Fe6CSb2 (space group P-3m1) by r2SCAN meta-GGA -> formation energy per atom 0.20 eV per atom
Zr2Rh2Sn (space group P4/mbm) by r2SCAN meta-GGA -> elastic stiffness C11 214 GPa, elastic stiffness C12 126 GPa, elastic stiffness C13 131 GPa, elastic stiffness C33 217 GPa, elastic stiffness C44 62.1 GPa, elastic stiffness C66 51.8 GPa
NaLiTlSb (space group F-43m) by r2SCAN meta-GGA -> formation energy per atom -0.43 eV per atom
P42/nmc zirconia(001) on an Ia-3 scandium oxide (100) substrate by r2SCAN+rVV10 -> separation work 1.89 J/m², smallest cross-interface atomic separation 2.12 angstrom, interface dipole potential 0.487 eV
strontium zinc oxide (space group Pnma), 12 GPa by HSE06 hybrid DFT -> distance from zinc to the furthest atom in its first coordination sphere 2.119 angstrom, ΔV/V -11.49 %
P63/mmc cobalt(0001) on a P-3m1 CaO2H2(0001) substrate by r2SCAN+rVV10 -> smallest cross-interface atomic separation 2.38 angstrom, interface dipole potential 1.16 eV
MgZnI3Br (space group P1) by r2SCAN+D3(BJ) -> lowest zone-centre optic mode frequency (negative when imaginary) 41.60 cm⁻¹
hexagonal lithium antimonide (space group P63/mmc), Hg atom occupying a Li lattice site (HgLi) (9-fold site), x_Hg = 16.7% by r2SCAN meta-GGA (remark: doubtful) -> change in average atomic volume 2.365 %
Fe4CoNi15 (space group P4/mmm), -3% strain along the [110] axis, no transverse cell relaxation by HISS -> calculated band gap Eg 0.00 eV
K2CuMnSe4 (space group Fddd) by HSE06 hybrid DFT -> calculated smallest direct gap 0.31 eV
Mn2Pt3Ga (space group C2/m) by r2SCAN meta-GGA -> Mn 3d partial density of states at the Fermi level per eV per Mn atom 0.22, Pt 5d partial density of states at the Fermi level per eV per Pt atom 0.13, Ga 4s partial density of states at the Fermi level per eV per Ga atom 0.043, Ga 4p partial density of states at the Fermi level per eV per Ga atom 0.25
AlAsSe3 (space group C2/m) by r2SCAN+rVV10 -> convex hull distance ΔE_hull 82 meV/atom, atomisation energy per atom 3.47 eV per atom, density ρ 4.25 g/cm³
Ca2SeBr2 (space group P-3m1), temperature: 300, mass of: Ca, mass: 144.2 by Boltzmann equation in r2SCAN+rVV10, with Ca's mass set to 144.2 -> wave-like tunneling fraction of the lattice thermal conductivity at 300 K from the Boltzmann transport equation in r2SCAN with the mass of one element altered 2.15 %, 4-phonon to total scattering rate ratio τ_4ph⁻¹/τ_tot⁻¹ for heat-carrying modes with one element's mass rescaled (phonon BTE, r2SCAN, 300 K) 9.3 %, mean free path Λ50 at which the normalized cumulative κ_lat reaches 0.5 (r²SCAN BTE, one element's mass modified, T = 300 K) 33.3 nm, κph,a (300 K, r2SCAN BTE, modified mass for one atomic species) 4.14 W m-1 K-1, κL along b at 300 K (r2SCAN, phonon BTE, modified mass for one element) 4.14 W m-1 K-1, c-axis lattice thermal conductivity at 300 K from the Boltzmann transport equation in r2SCAN with the atomic mass of one element altered 0.76 W m-1 K-1
Pb4TeBr6 (space group Cm) by r2SCAN+rVV10 -> main component Vzz of the EFG tensor at Te 9.15 ×10²¹ V/m², EFG asymmetry parameter η at the Te site 0.46
UTiNb2O10 (space group Fddd) by HSE06 hybrid DFT -> high-frequency dielectric constant 4.46, refractive index 2.11, optical birefringence 0.128, R (below Eg) 0.128, electronic dipole polarizability 24.4 Å³ per formula unit
IrNiCuAl3 (space group P4mm) by r2SCAN meta-GGA -> average volume per atom 12.7 Å³ per atom
germanium diselenide (space group P41212), shear strain of +1.5% between the [100] and [001] directions by r2SCAN meta-GGA -> onset energy of strong light absorption (abs. coeff. 10/μm) 2.130 eV, reflectivity R(λ = 589 nm) 34.14 %, n at 589 nm 3.769, optical constant k at λ = 589 nm 0.384, n at 193 nm 2.007, optical constant k at λ = 193 nm 1.792; vs experimental value: unstrained GeSe2 (phase not stated): refractive index 2.83 (at 589 nm, middle principal value)
Bi2OS2 (space group P4/nmm), shear strain of +2.25% between the [001] and [100] directions by rVV10 (remark: without LO-TO splitting) -> highest Γ-point phonon frequency 446 cm⁻¹
La2IrZnIn (space group P21/m) by r2SCAN meta-GGA -> In quadrupolar coupling constant CQ (absolute value) 107 MHz, highest In NQR frequency 17.9 MHz
SrZn2As2 (space group Pnma) by r2SCAN meta-GGA -> main component Vzz of the EFG tensor at Sr -2.70 ×10²¹ V/m², EFG asymmetry parameter η at the Sr site 0.74, Sr quadrupolar coupling constant CQ (absolute value) 19.9 MHz, highest Sr NQR frequency 3.17 MHz
Ti4B3C (space group Pm-3m) by PET-OMAD-S (machine-learned potential) -> formation energy per atom -0.45 eV per atom
(010)-oriented Ni3Fe4(PO4)6 surface (space group P-1), outermost layer a half layer of O, subsurface a half layer of O and FeO by r2SCAN+U -> O surface-atom displacement along the outward normal, referenced to the slab center -0.12 angstrom
Al5InNP3As2 (space group Pm) by GFN1-xTB (tight binding) -> arithmetic mean of the Voigt and Reuss shear moduli 25.52 GPa, polycrystalline Young's modulus (Hill) 67.93 GPa, νH 0.331, HV (empirical estimate) 3.853 GPa, longitudinal wave speed cL in a polycrystal 5.450 km/s, polycrystalline transverse sound velocity 2.738 km/s
(20-1)-oriented brannerite-type magnesium metavanadate surface, outermost layer O, subsurface V by r2SCAN meta-GGA -> calculated Eg(surface) 2.67 eV
Sr2Ni2S5O (space group Amm2) by DFT-LDA (remark: doubtful: it includes the strain energy of another functional's geometry) -> mixing enthalpy with respect to P63/mmc SrNiO3 and P63/mmc SrNiS3 31.39 meV/atom
Fd-3m carbon(110) on a Pa-3 zinc diselenide (110) substrate by r2SCAN+rVV10 -> smallest cross-interface atomic separation 2.02 angstrom
Hf5In3 (space group P4/mmm) by r2SCAN meta-GGA -> elastic stiffness C11 193 GPa, elastic stiffness C12 28.8 GPa, elastic stiffness C13 75.6 GPa, elastic stiffness C33 166 GPa, elastic stiffness C44 74.4 GPa, elastic stiffness C66 15.2 GPa
Sc4ZrP5 (space group P63/mmc) by DFT (PBEsol) -> rigidity modulus 68 GPa, Young modulus 170 GPa
NaLuPd6O8 (space group Pm-3) by r2SCAN meta-GGA -> ħω_p 1.07 eV, RMS Fermi velocity 1.82 ×10⁵ m/s, product of electrical resistivity ρ and carrier mean free path λ 87.5 ×10⁻¹⁶ Ω m²
LuYO2(O2) (space group Cm) by r2SCAN meta-GGA -> square root of the a-axis mean-square displacement of O at 298 K 0.071 angstrom, √⟨u_b²⟩ of O at 298 K 0.076 angstrom, √⟨u_c²⟩ of O at 298 K 0.075 angstrom
CuPt-type InGaP2, vacancy on the P sublattice (VP), on the 3a site, fractional coordinates 0, 0, 0.62 by DD-RSH-CAM -> (0/+) CTL above the VBM 0.99 eV, (0/+) CTL below the CBM 0.57 eV, (-/0) CTL above the VBM 1.09 eV, (-/0) CTL below the CBM 0.48 eV
Y2PtTe (space group R3m) by DFT-LDA -> DOS near EF (about ±0.2 eV) 0.344 states/eV per atom, ⟨vF⟩ 3.148 10⁵ m/s